Ca$_4$La$_4$IrRu (I4/mmm) | r²SCAN | conventional cell volume (Z = 2) 731.9 Å³
sodium indate (R-3m) | PET-MAD-S 1.6+D3(BJ) (machine-learned potential) | volume of the unit cell (hexagonal axes) 145.5 Å³ | number of atoms in the cell 12
CaZrTe3 (Pnma) | PBEsol (remark: doubtful) | unit cell volume (Z = 4) 595.3 Å³ | volume per atom 29.77 Å³
TaPt2 (Immm) | r2SCAN+SOC | unit cell volume 94.64 Å³ | number of atoms in the cell 6
Ta$_3$Nb$_2$WC$_6$ (P-62m) | LDA | unit cell volume 132.0 Å³ | number of atoms in the cell 12
Pb$_3$SnS$_4$ (P2$_1$/m) | HSE06 | cell volume V (Z = 2) 427.9 Å³
Tm$_3$Co$_3$Bi$_4$ (I-43d) | PBE | unit cell volume 901.2 Å³ | number of atoms in the cell 40
MoW3S8 (Imm2) | GFN1-xTB (tight binding) | unit cell volume 411.8 Å³ | number of formula units Z 2
Li2AlCoO4 (P2/m) | PET-OMat-S (machine-learned potential) | unit-cell volume (8 atoms) 65.55 Å³
MgMo$_2$Au$_3$ (P4/mmm) | r²SCAN | unit cell volume 98.35 Å³ | number of formula units Z 1
Mn$_2$Ga (P6/mmm) | PBE | conventional cell volume 39.33 Å³ | number of atoms in the cell 3 | volume per atom 13.11 Å³
Mg$_3$Hg$_4$Se$_7$ (R3m) | PET-MAD-S 1.6 (machine-learned potential) | cell volume V (hexagonal axes, 42 atoms) 1189 Å³
In$_4$PO$_4$Cl (C2/m) | LDA | conventional cell volume 349.1 Å³ | number of atoms in the cell 20
tetragonal perovskite PTO | PBE (remark: doubtful: it relaxed to a cell whose proportions differ from the given one's by over 8%) | unit cell volume 70.35 Å³ | number of formula units Z 1
Hf3N4 (I-43d) | SCAN | volume of the unit cell 421.3 Å³ | number of atoms in the cell 28
aluminum nitride | r2SCANh | unit cell volume (4 atoms) 41.36 Å³
AuCd (R-3m) | PET-MAD-S 1.6 (machine-learned potential) (remark: doubtful: it relaxed to a cell whose proportions differ from the given one's by over 8%) | cell volume (hexagonal axes, 6 atoms) 116.6 Å³
neptunium nitride (Fm-3m) | HSE06 (remark: doubtful) | unit cell volume 120.1 Å³ | number of formula units Z 4 | volume per atom 15.01 Å³
Y$_2$ScAlN$_4$ (Pmm2) | PBE | cell volume 116.3 Å³ | number of atoms in the cell 8
Ta$_2$W$_2$Cu (I4/mmm) | optB88-vdW | volume of the conventional unit cell 161.5 Å³ | number of formula units Z 2
Ag$_3$Sn$_2$Sb$_2$ (P-1) | OFR2 (remark: doubtful: the cells may differ in a second way, such as a distortion that only some of them made, so their differences needn't come from the stated change) | cell volume (7 atoms) 165.0 Å³
Nd$_4$ZnTe$_3$ (Cmmm) | r2SCAN+rVV10 | unit-cell volume 492.8 Å³ | number of formula units Z 2
Lu2CuGa8 (P4/mmm) | BLYP | unit cell volume (11 atoms) 217.9 Å³
Mo3ReS8 (Pmm2, orthorhombic) | GFN1-xTB (tight binding) (remark: doubtful: it relaxed to a cell whose proportions differ from the given one's by over 8%) | volume of the conventional unit cell (12 atoms) 212.9 Å³